[r2SCAN+U shifted to the HSE06 gap] monoclinic Na2AgNiO4 [P2/m, no. 10]: RI at 589 nm (vibration direction 3° from a) = 2.26, refractive index at 589 nm nearly normal to the ab plane = 3.39, nb(589 nm) = 3.52
[r2SCAN+rVV10] rhombohedral Bi2Ge3S6 [R3m, no. 160]: calculated band gap = 0.00 eV
[r2SCAN+rVV10 with HSE06 band edges] film of Ba3P4 (100) on TiO2 (100) (P42/mnm), coincidence cell 2: barrier height for holes going from Ba3P4 to TiO2 = 2.64 eV, barrier height for electrons going from TiO2 to Ba3P4 = 0.334 eV
[r2SCAN meta-GGA] Y0.238Mg0.762NiSb [F-43m], random alloy: average Y–Ni nearest-neighbor distance = 2.70 Å, average Mg–Ni nearest-neighbor distance = 2.64 Å
[r2SCAN+rVV10 with HSE06 band edges] monoclinic BaGeSiS4 [P21/m, no. 11], F(S), Wyckoff 4f, x = 0.29, y = 0.5, z = 0.59, most favourable chemical potentials for this defect: formation energy in the +1 charge state with the Fermi level at the valence band maximum = -0.69 eV, formation energy in the -1 charge state with the Fermi level at the valence band maximum = 3.40 eV
[HSE06 hybrid DFT] TaTiC [Cm]: V/N = 13.3 Å³ per atom
[r2SCAN + SOC] cubic cadmium thioindate, free carriers (electrons): maximum power factor divided by relaxation time at 600 K with a Seebeck coefficient magnitude of at least 100 μV/K = 4.2 ×10¹⁰ W/(m K² s), maximum power factor divided by relaxation time at 900 K with a Seebeck coefficient magnitude of at least 100 μV/K = 8.6 ×10¹⁰ W/(m K² s)
[r2SCAN + SOC] orthorhombic CaMg2WN4 [Pmn21, no. 31], free carriers (electrons): S (300 K, doping 1e+18 cm⁻³) = -574 μV/K, S (300 K, doping 1e+19 cm⁻³) = -377 μV/K, S (300 K, doping 1e+20 cm⁻³) = -197 μV/K, S (300 K, doping 1e+21 cm⁻³) = -103 μV/K
[r2SCAN meta-GGA] rhombohedral Li4DySc3Se8 [R-3m, no. 166]: electron mass m* in the basal (ab) plane = 0.59 m0, electron effective mass along c = 0.92 m0
[DFT (PBEsol)] tetragonal TiPd2 [I4/mmm, no. 139]: DOS near EF (about ±0.4 eV) = 0.645 states/eV per atom
[r2SCAN meta-GGA] BaBi2Al2O7 [R32]: powder SHG coefficient = 2.91 pm/V, largest nonlinear optical coefficient d with fundamental and second harmonic polarised in the same direction = 4.22 pm/V, Miller's delta = 0.218 pm/V
[r2SCAN meta-GGA] cubic RuRhGaGe [F-43m, no. 216], 99Ru nuclear gamma resonance (NGR) spectrum: δIS (Ru, rel. to Ru metal) = -0.68 mm/s, Ru quadrupole interaction eQV_zz = 0.00 mm/s
[HSE06 + SOC] Al0.125Ga0.875As–GaAs heterointerface grown on In0.3125Ga0.6875As(001): barrier height for electrons going from Al0.125Ga0.875As to GaAs = -0.071 eV, barrier height for holes going from Al0.125Ga0.875As to GaAs = -0.073 eV, calculated bandgap of Al0.125Ga0.875As = 1.099 eV, calculated bandgap of GaAs = 0.954 eV
[r2SCAN+rVV10] monoclinic C4H16Ga2MnN4S4 [C2/c, no. 15]: elastic constant C44 = 11.7 GPa, elastic constant C55 = 11.7 GPa, elastic constant C66 = 10.5 GPa, elastic constant C15 = -1.8 GPa, elastic constant C25 = 0.7 GPa, elastic constant C35 = -6.0 GPa
[r2SCAN meta-GGA] orthorhombic BaSr15Sc32O64 [Fmm2, no. 42]: V/N = 12.6 Å³ per atom
[r2SCAN meta-GGA] Na3CuTi2S6 [C2/m]: E above hull = 57 meV/atom, cohesive energy (E_coh) = 4.17 eV per atom, ρ_calc = 3.18 g/cm^3
[r2SCAN+rVV10] Nb3Si2 (100)/RuAl (100) stack: work of separation = 6.19 J/m^2, smallest cross-interface atomic separation = 2.29 Å, ΔΦ (Nb3Si2 relative to RuAl) = -1.00 eV
[r2SCAN shifted to the HSE06 gap] rhombohedral K2LiAlF6 [R-3m, no. 166]: photon energy at which the direct absorption coefficient reaches 1 μm⁻¹ = 10.30 eV, calculated energy difference ΔE (absorption onset minus band gap) = 0.38 eV, photon energy at which the direct absorption coefficient reaches 10 μm⁻¹ = 10.89 eV, α at 589 nm (direct transitions only) = 0.00 per μm, ideal solar cell efficiency for a 0.5 μm thick absorber with direct absorption only = 0.0 %
[r2SCAN+U] NaMn(SO4)2 [C2/m]: average net Bader charge per Na atom = 0.92 e, average net Bader charge per Mn atom = 1.98 e, average net Bader charge per S atom = 4.10 e, average net Bader charge per O atom = -1.39 e
[RPBE] Zr4GaN2 [P63/mmc] (remark: −2.08 eV on another face): Ead of N using RPBE = -2.43 eV
[r2SCAN meta-GGA] tetragonal CrPd4 [I4/m, no. 87] (remark: not the ground state): DOS near EF (about ±0.4 eV) = 1.097 states/eV per atom, near-EF spin polarization = 53.97 %, G_VRH = 45.60 GPa, polycrystalline Young's modulus (Hill) = 125.5 GPa, c11 = 219.8 GPa, c12 = 136.1 GPa
[HSE06 hybrid DFT] tetragonal CsRbPbBr4 [I4mm, no. 107]: calculated band gap = 2.78 eV
[r2SCAN meta-GGA] monoclinic potassium azidotetrazolate (KCN7) [P21/c, no. 14]: Vzz(K) = 0.84 ×10²¹ V/m², asymmetry parameter η of the K EFG tensor = 0.80, size of the K NMR quadrupolar coupling CQ = 1.22 MHz, maximum potassium nuclear quadrupole resonance (NQR) frequency = 0.672 MHz, Vzz(C) = -1.28 ×10²¹ V/m², asymmetry parameter η of the C EFG tensor = 0.67
[HSE06 hybrid DFT] non-crystalline Si2N2O, C(Si), ⟨…⟩ over sites (remark: this method missed its lab check in oxides; a learned potential made the glass): E_vert(0→-1) referenced to the valence band maximum = 4.46 eV, unrelaxed charge transition level, energy below E_CBM, 0 → -1 in the 0 geometry = 0.22 eV, E_vert(-1→0) referenced to the valence band maximum = 1.41 eV, unrelaxed charge transition level, energy below E_CBM, -1 → 0 in the -1 geometry = 3.28 eV